Cu2Al2Se3S (C2), holes
functional: r2SCAN with spin–orbit coupling
peak thermoelectric power factor per relaxation time at 300 K for a thermopower magnitude of 100 μV/K or more: 8.1 ×10¹⁰ W/(m K² s)

Ag2BrCl (Cmmm)
functional: GFN1-xTB (tight binding)
remark: doubtful: it relaxed to a cell whose proportions differ from the given one's by over 8%
mean atomic volume: 30.7 Å^3/atom

Mo2O8ScTl (#164)
functional: r2SCAN
mean Bader charge on thallium atoms: 0.87 e
mean Bader charge on scandium atoms: 2.20 e
mean Bader charge on molybdenum atoms: 2.74 e
mean Bader charge on oxygen atoms: -1.07 e

Mg3N4PbSr (#2), P1 atomic arrangement with 27% mixed pairs
functional: SCAN
remark: doubtful
harmonic mean of the directional hole effective masses: 0.704 m_0

Rh3Zr7 (#186)
functional: r2SCAN
Zr 4d orbital occupancy per atom: 3.0
mean energy of the filled zirconium 4d states measured from the Fermi level: -1.84 eV
Rh 4d orbital occupancy per atom: 8.3
mean energy of the filled rhodium 4d states measured from the Fermi level: -3.32 eV

AsFLaRh (#129)
functional: r2SCAN
mean atomic volume: 17.8 Å^3/atom

KSnO(PO4) (Pna21), Sn on K's site, site 4a at 0.13 0.78 0.26, in the growth that favours it most
functional: r2SCAN with HSE06 band edges
remark: further charges may be stable
ΔEf(q = +3) with the Fermi energy at the VBM: -3.44 eV
ΔEf(q = +2) with the Fermi energy at the VBM: -3.39 eV
ΔEf(q = +1) with the Fermi energy at the VBM: -2.67 eV

alpha-Cr2Zr
functional: PBEsol
remark: doubtful: the average over energy may be far from the value at the Fermi level itself, and can even change the other way
density of states within about 0.4 eV of the Fermi energy: 0.871 states/eV per atom

B3AlN3As (Cm)
functional: HISS
lowest optical-branch frequency at the BZ center (negative for an imaginary mode): 217.4 cm^-1

Br3Cd2F (#12)
functional: r2SCAN+rVV10
mean phonon frequency ⟨ω⟩ for Cd atoms: 104 cm^-1
mean phonon frequency ⟨ω⟩ for Br atoms: 109 cm^-1
mean phonon frequency ⟨ω⟩ for F atoms: 246 cm^-1

Au9Zr (#12)
functional: r2SCAN
elastic modulus c44: 32.4 GPa
elastic modulus c55: 23.0 GPa
elastic modulus c66: 48.4 GPa
elastic modulus c15: -2.5 GPa
elastic modulus c25: 1.0 GPa
elastic modulus c35: 13.4 GPa

Cs2TiSe4 (C2/m)
functional: r2SCAN+rVV10
minimum titanium–selenium bond distance d_min: 2.31 Å
smallest selenium–selenium separation d_min: 2.38 Å
minimum cesium–selenium bond distance d_min: 3.64 Å

Sc2SbS (R3m)
functional: r2SCAN
ΔEf: -1.43 eV per atom

Au2SbAs (R-3m)
functional: r2SCAN
free-carrier plasma energy without interband screening: 8.15 eV
minimum unscreened plasma energy over polarizations: 7.57 eV
energy of the lowest plasmon mode: 9.82 eV
localized surface plasmon resonance quality factor −ε1/ε2 at 633 nm: 1.4
total solar absorptance of an opaque surface: 17 %
visible light transmittance of a 10 nm film: 19 %

CrPd14Te (P4/mmm)
functional: r2SCAN
Cr 3d partial density of states at the Fermi level per eV per Cr atom: 1.66
Pd 4d partial density of states at the Fermi level per eV per Pd atom: 1.09
Te 5s partial density of states at the Fermi level per eV per Te atom: 0.11
Te 5p partial density of states at the Fermi level per eV per Te atom: 0.34

NiO5Ti2 (001) (#63)
functional: r2SCAN+U
γ_surf: 0.98 J/m²

InPd4Sc (#12)
functional: r2SCAN
CIE 1976 lightness: 79
color coordinate a*: 1
CIELAB b*: 7
colour coordinate C* (CIELAB): 7

LaSe2Y (#123)
functional: PET-OMAD-S (machine-learned potential)
Hill shear modulus: 22.83 GPa
E_Hill: 62.43 GPa
max. Γ phonon freq. (computed cell): 205.0 cm^-1
ΔE_mix vs. Fm-3m LaSe and Fm-3m YSe: 31.26 meV/atom
νH: 0.367

Ag4CuGa4 (#139)
functional: r2SCAN
g(EF): 0.28 per eV per atom

O5P2 (#43)
functional: r2SCAN
mh* (∥ c): 5.5 m_0
mh* (∥ b): 12 m_0
hole mass along the a-axis: 26 m_0

Hf4N4Sc (001) (#87), t_film = 6.7 Å
functional: PBEsol
density of states within about 0.2 eV of the Fermi energy: 0.489 states/eV per atom

Pd3RhSi2 (#26)
functional: r2SCAN
Rh 4d orbital occupancy per atom: 8.5
mean energy of the filled rhodium 4d states measured from the Fermi level: -2.53 eV
Pd 4d orbital occupancy per atom: 9.3
mean energy of the filled palladium 4d states measured from the Fermi level: -3.85 eV
Si 3p orbital occupancy per atom: 2.7
mean energy of the filled silicon 3p states measured from the Fermi level: -4.58 eV

BeGa2S4 (#82)
functional: r2SCAN
abs(CQ) for S: 18.7 MHz
highest-frequency S NQR line: 9.61 MHz

CdO2Zn (#21)
functional: HSE06
computed Eg (direct): 1.458 eV

Cu2GeSe2Te (#44)
functional: PBEsol
density of states within about 0.2 eV of the Fermi energy: 0.086 states/eV per atom

PtSi on top of Si (001), with segregated Ca
functional: r2SCAN
interface energy: 0.37 J/m²

Li6NiV2O6F3 (P-31m)
functional: r2SCAN+U
incompressibility: 110 GPa

rock-salt LaSe
functional: r2SCAN+rVV10
imaginary part of the dielectric constant due to interband transitions at 0.5 eV: 8.7
imaginary part of the dielectric constant due to interband transitions at 0.75 eV: 4.2
imaginary part of the dielectric constant due to interband transitions at 1 eV: 2.5
imaginary part of the dielectric constant due to interband transitions at 1.25 eV: 2.0
imaginary part of the dielectric constant due to interband transitions at 1.5 eV: 2.2
imaginary part of the dielectric constant due to interband transitions at 2 eV: 2.2

Lu3Ni2Y3 (#26)
functional: r2SCAN
maximum atomic magnetic moment μ_max: 0.08 Bohr magnetons
magnetization: 0.07 T
abs((N_↑ − N_↓)/(N_↑ + N_↓)) at EF: 17 %

AgGa(SO4)2 (C2/m), electrons
functional: r2SCAN with spin–orbit coupling
maximum power factor per unit relaxation time (PF/τ) at 300 K: 2.9 ×10¹⁰ W/(m K² s)
maximum power factor per unit relaxation time (PF/τ) at 600 K: 8.1 ×10¹⁰ W/(m K² s)
maximum power factor per unit relaxation time (PF/τ) at 900 K: 15 ×10¹⁰ W/(m K² s)

Nb3WSi2C6 (P3m1)
functional: MN15-L
computed band-gap energy: 0.00 eV

CdO (100) contacted by VN (100)
functional: r2SCAN+rVV10 with HSE06 band edges
remark: this method failed a lab check: a barrier's change between two metals on one substrate
n-type barrier height: -1.17 eV
p-type barrier height: 2.04 eV